Simulation summary

| compound | space group | functional | energy above hull [meV/atom] | cohesive energy [eV/atom] | states at Fermi level [per eV per atom] | unenhanced Sommerfeld coefficient [mJ/(mol K²)] | density [g/cm³] | formation energy with spin-orbit coupling [eV/atom] |
|---|---|---|---|---|---|---|---|---|
| BaCuPuO5 | C2/c | r2SCAN | 147 | 5.24 | 0.09 | 1.60 | 6.93 | -2.384 |